{"compound": "Sc6In3P2N", "space_group": "C2/m, monoclinic", "method": "r2SCAN", "cell volume per atom [Å3/atom]": 20.4}
{"compound": "Ca2ZnWN4", "space_group": "Pmn21, orthorhombic", "method": "r2SCAN", "remark": "signs depend on the cell's orientation", "electro-optic tensor element r33 [pm/V]": 1.98, "electro-optic tensor element r23 [pm/V]": -1.00, "electro-optic tensor element r42 [pm/V]": -0.61, "electro-optic tensor element r13 [pm/V]": -0.49, "electro-optic tensor element r51 [pm/V]": -0.44}
{"compound": "post-perovskite NaZnF3", "method": "r2SCAN", "mass-specific isochoric heat capacity at 298 K [J/(g K)]": 0.756}
{"compound": "HfZrSe6", "space_group": "Pm, monoclinic", "method": "r2SCAN+rVV10", "Pugh's ratio B/G": 1.64, "longitudinal wave velocity [km/s]": 3.28, "shear wave velocity [km/s]": 1.90, "average elastic wave velocity vm [km/s]": 2.11, "T_Debye [K]": 219, "theoretical minimum κL [W/m-K]": 0.48}